Q: What does r2SCAN shifted to the HSE06 gap give for Tb(SO4)F·H2O in P21/c?
A: The n(589 nm) at 44° from the a axis is 1.62, the principal refractive index at 589 nm (axis inclined 27° to c) is 1.65 and the b-axis refractive index at 589 nm is 1.66.

Q: What does r2SCAN+U+rVV10 shifted to the HSE06 gap give for BaCl₈MnSr₂ in P2/m, No. 10?
A: The principal refractive index at 589 nm (axis inclined 19° to c) is 1.69, the n(589 nm) at 19° from the a axis is 1.70 and the b-axis refractive index at 589 nm is 1.72.

Task: estimate the r2SCAN+rVV10 shifted to the HSE06 gap result for Sr5Al2As6 in Pbam.
Answer: a-axis refractive index at 589 nm 3.30, b-axis refractive index at 589 nm 3.45 and refractive index n in the crystallographic c direction at λ = 589 nm 3.55

Task: estimate the r2SCAN shifted to the HSE06 gap result for F₆KNaRu in P3̄1c, No. 163.
Answer: refractive index at 589 nm (E ⊥ c) 1.50 and refractive index n in the crystallographic c direction at λ = 589 nm 1.48

Q: What does r2SCAN+U shifted to the HSE06 gap give for K2MnSi3O8 in P1?
A: The index of refraction at 589 nm along a principal axis tilted 31° from b is 1.57, the principal refractive index at 589 nm (axis inclined 36° to c) is 1.58 and the principal refractive index at 589 nm (axis inclined 54° to c) is 1.58.

Task: estimate the r2SCAN+U shifted to the HSE06 gap result for CrMoNpO₆ in P3̄1c, No. 163.
Answer: refractive index at 589 nm (E ⊥ c) 3.08 and refractive index n in the crystallographic c direction at λ = 589 nm 2.60

Task: estimate the r2SCAN shifted to the HSE06 gap+SOC result for C₁₀H₁₀Br₄I₂N₂O₂U in P1̄, No. 2.
Answer: principal refractive index at 589 nm (axis inclined 39° to c) 1.71, index of refraction at 589 nm along a principal axis tilted 49° from b 1.90 and n(589 nm) at 37° from the a axis 2.11

Task: estimate the r2SCAN shifted to the HSE06 gap result for CF₂La₂ in P3̄m1, No. 164.
Answer: refractive index at 589 nm (E ⊥ c) 3.07 and refractive index n in the crystallographic c direction at λ = 589 nm 2.82

Q: What does r2SCAN+U shifted to the HSE06 gap give for Sr2YFe2GaO7 in Cc?
A: The b-axis refractive index at 589 nm is 2.01, the principal refractive index at 589 nm (axis inclined 23° to c) is 2.01 and the n(589 nm) at 11° from the a axis is 2.04.

Q: What does r2SCAN+rVV10 shifted to the HSE06 gap give for Ac₂PaS₆Tl₂ in C2/m, No. 12?
A: The 589 nm index of refraction with vibration direction nearly normal to (001) is 2.31, the n(589 nm) at 7° from the a axis is 2.44 and the b-axis refractive index at 589 nm is 2.45.

Q: What does r2SCAN+U shifted to the HSE06 gap give for Ba₃FeNb₂O₉ in C2/m, No. 12?
A: The principal refractive index at 589 nm (axis inclined 38° to c) is 2.32, the index of refraction at 589 nm along a principal axis tilted 18° from b is 2.36 and the n(589 nm) at 41° from the a axis is 2.41.

Task: estimate the r2SCAN+U shifted to the HSE06 gap result for Cu2MnCl4 in Cmmm.
Answer: a-axis refractive index at 589 nm 1.97, b-axis refractive index at 589 nm 2.01 and refractive index n in the crystallographic c direction at λ = 589 nm 2.00